K₂Ge₄O₇ (P3̄m1, trigonal) was studied in r2SCAN, where its ratio of bulk to shear moduli (K/G) equals 1.80, its longitudinal wave velocity equals 5.14 km/s, its shear wave velocity equals 2.90 km/s, its v_m equals 3.23 km/s, its Debye temperature T_D equals 380 K and its theoretical minimum κ_L equals 0.95 W/(m K). Within HSE12s, P₃Cl₁₄Br (I4/m, tetragonal) is found to have a calculated bandgap energy of 2.85 eV. Ca₄Ni₄Al (C2/m, monoclinic) was studied in HSE06, where its atomic volume equals 20.7 A^3/atom. Within r2SCAN, Ti₂VSe₄ (C2/m, monoclinic) is found to have an elastic tensor component C46 of 7.4 GPa.